## Ba2In4Sn3Ge (space group P-4m2)
DFT (r2SCAN) results
absolute value of eQV_zz/h at the germanium nucleus: 48.6 MHz
highest NQR transition frequency for Ge: 8.11 MHz

## Ba2LaAl2P4 (space group C2/m)
r2SCAN+rVV10 results
absolute value of eQV_zz/h at the lanthanum nucleus: 75.0 MHz
highest NQR transition frequency for La: 16.1 MHz
main component V_zz of the EFG tensor at Al: -1.63 ×10²¹ V/m²
aluminum electric field gradient (EFG) asymmetry parameter: 0.17
absolute value of eQV_zz/h at the aluminum nucleus: 5.77 MHz
highest NQR transition frequency for Al: 1.72 MHz

## Sc2MoAl3 (space group R-3m)
DFT (r2SCAN) results
absolute value of eQV_zz/h at the molybdenum nucleus: 0.963 MHz
highest NQR transition frequency for Mo: 0.289 MHz
main component V_zz of the EFG tensor at Al: -3.95 ×10²¹ V/m²
aluminum electric field gradient (EFG) asymmetry parameter: 0.11
absolute value of eQV_zz/h at the aluminum nucleus: 14.0 MHz
highest NQR transition frequency for Al: 4.19 MHz

## MnCoB (space group Pnma)
DFT (r2SCAN) results
absolute value of eQV_zz/h at the cobalt nucleus: 46.3 MHz
highest NQR transition frequency for Co: 9.69 MHz
main component V_zz of the EFG tensor at B: -0.35 ×10²¹ V/m²
boron electric field gradient (EFG) asymmetry parameter: 0.20
absolute value of eQV_zz/h at the boron nucleus: 0.346 MHz
highest NQR transition frequency for B: 0.174 MHz

## Ca2Ag6Ga3 (space group P-62m)
DFT (r2SCAN) results
absolute value of eQV_zz/h at the gallium nucleus: 20.6 MHz
highest NQR transition frequency for Ga: 10.4 MHz

## ordered Ba0.5Sr0.5Zn2 (space group Immm)
DFT (r2SCAN) results
absolute value of eQV_zz/h at the strontium nucleus: 21.1 MHz
highest NQR transition frequency for Sr: 3.31 MHz
main component V_zz of the EFG tensor at Zn: 7.17 ×10²¹ V/m²
zinc electric field gradient (EFG) asymmetry parameter: 0.05
absolute value of eQV_zz/h at the zinc nucleus: 21.1 MHz
highest NQR transition frequency for Zn: 6.34 MHz

## TaOF3 (space group P4_2/mnm)
r2SCAN+rVV10 results
absolute value of eQV_zz/h at the oxygen nucleus: 0.999 MHz
highest NQR transition frequency for O: 0.293 MHz

## Sc12Co6Si (space group Im-3)
DFT (r2SCAN) results
absolute value of eQV_zz/h at the cobalt nucleus: 60.7 MHz
highest NQR transition frequency for Co: 12.4 MHz
main component V_zz of the EFG tensor at Si: 0.00 ×10²¹ V/m²

## Sc2IrGa (space group P4/mmm)
DFT (r2SCAN) results
absolute value of eQV_zz/h at the gallium nucleus: 5.89 MHz
highest NQR transition frequency for Ga: 2.95 MHz

## SrBiMn2O6 (space group Cm)
r2SCAN+U results
absolute value of eQV_zz/h at the bismuth nucleus: 224 MHz
highest NQR transition frequency for Bi: 37.1 MHz
main component V_zz of the EFG tensor at Mn: -0.45 ×10²¹ V/m²
manganese electric field gradient (EFG) asymmetry parameter: 0.90
absolute value of eQV_zz/h at the manganese nucleus: 3.61 MHz
highest NQR transition frequency for Mn: 0.970 MHz

## CrTiN2 (space group R-3m)
DFT (r2SCAN) results
absolute value of eQV_zz/h at the titanium nucleus: 0.748 MHz
highest NQR transition frequency for Ti: 0.160 MHz
main component V_zz of the EFG tensor at N: -0.06 ×10²¹ V/m²
nitrogen electric field gradient (EFG) asymmetry parameter: 0.00
absolute value of eQV_zz/h at the nitrogen nucleus: 0.027 MHz
highest NQR transition frequency for N: 0.021 MHz

## Sr4Ca3MnO8 (space group R-3m)
r2SCAN+U results
absolute value of eQV_zz/h at the manganese nucleus: 7.56 MHz
highest NQR transition frequency for Mn: 2.27 MHz